Simulation summary

We ran r2SCAN on Bi3Ti3O11 (space group Pn-3, #201) and found that its magnetic moment per formula unit is 0.00 μB.
When YAlSe2 (space group R-3m) is calculated with r2SCAN+rVV10, the magnetic moment per formula unit is 0.00 μB.
We ran r2SCAN+rVV10 on Zn2Sc2S5 (space group C2/m) and found that its magnetic moment per formula unit is 0.00 μB.
We ran r2SCAN on GaCoO3 (space group Pm-3m) (remark: another spin order may be lower) and found that its magnetic moment per formula unit is 1.71 μB.
We ran r2SCAN on Cs3PaO4 (space group Pmmm) and found that its magnetic moment per formula unit is 0.00 μB.
We ran r2SCAN on Ni6RhCu (space group Fm-3m, #225) and found that its magnetic moment per formula unit is 5.01 μB.
When ZrPtZn5 (space group P4/mmm) is calculated with r2SCAN, the magnetic moment per formula unit is 0.00 μB.
We ran r2SCAN on LiNiO2 (space group C2/c, #15) (remark: other calculations of this phase find no net moment) and found that its magnetic moment per formula unit is 1.0 μB.
We ran r2SCAN on CuMg3Ni3O8 (space group P-1, #2) (remark: the magnetic order is undecided) and found that its magnetic moment per formula unit is 2.99 μB.
When RhGa3 (space group P42/mnm, #136) is calculated with r2SCAN, the magnetic moment per formula unit is 0.00 μB.
When thiospinel MgCr2S4 is calculated with LDA (VWN), the magnetic moment per formula unit is 6.00 μB.
We ran r2SCAN+rVV10 on Cu4CdZnSn2S8 (space group P-42m) and found that its magnetic moment per formula unit is 0.00 μB.
We ran PBEsol on MnSO4 (space group Cmcm, #63) (remark: other calculations of this phase find no net moment) and found that its magnetic moment per formula unit is 5.00 μB.
We ran r2SCAN+rVV10 on NaIn2GaF6 (space group Fm-3m, #225) and found that its magnetic moment per formula unit is 0.00 μB.
When Al2Si7C7N2 (space group P3m1, #156) is calculated with r2SCAN, the magnetic moment per formula unit is 0.00 μB.
We ran rVV10 on HfV2S2Se3Te (space group Cm, #8) (remark: another spin order may be lower) and found that its magnetic moment per formula unit is 2.07 μB.
We ran r2SCAN on Ba2Mn3Sb2O2 (space group I4/mmm, #139) and found that its magnetic moment per formula unit is 0.00 μB.
We ran r2SCAN on Sr3CdZn5O9 (space group Cc, #9) and found that its magnetic moment per formula unit is 0.00 μB.
When CaNi2O5 (space group P-1, #2) is calculated with r2SCAN+U+rVV10, the magnetic moment per formula unit is 0.00 μB.
We ran r2SCAN+rVV10 on SiC3 (space group I-42d, #122) and found that its magnetic moment per formula unit is 0.00 μB.
When LiVWCl6 (space group P312) is calculated with r2SCAN+U, the magnetic moment per formula unit is 0.00 μB.
When Cs3AlCl6 (space group Fm-3m, #225) is calculated with r2SCAN, the magnetic moment per formula unit is 0.00 μB.
We ran r2SCAN+rVV10 on Hg2Cd3TeSe4 (space group Imm2, #44) and found that its magnetic moment per formula unit is 0.00 μB.
When SrFeAlSe4 (space group P4/nbm, #125) is calculated with PBEsol+SOC (remark: another spin order may be lower), the magnetic moment per formula unit is 4.73 μB.
We ran HSE06 on AlSbO3 (space group P21/c, #14) and found that its magnetic moment per formula unit is 0.00 μB.
We ran PBEsol on tetragonal rutile VO2 and found that its magnetic moment per formula unit is 0.99 μB.
When HgF2 (space group I4/mcm, #140) is calculated with PBE, the magnetic moment per formula unit is 0.00 μB.
When Co2CO (space group P-6m2, #187) is calculated with MS2 (remark: another spin order may be lower), the magnetic moment per formula unit is 2.16 μB.
When Ba2CaP2 (space group Ibam, #72) is calculated with r2SCAN+rVV10, the magnetic moment per formula unit is 0.00 μB.
When MnFe2Co8Ni (space group Cmm2, #35) is calculated with HSE06 (remark: another spin order may be lower), the magnetic moment per formula unit is 25.06 μB.
We ran r2SCAN on PdCu3As (space group P4/nmm) and found that its magnetic moment per formula unit is 0.00 μB.
When Sr2ZrVO6 (space group P4/mmm, #123) is calculated with LAK (remark: another spin order may be lower), the magnetic moment per formula unit is 1.0 μB.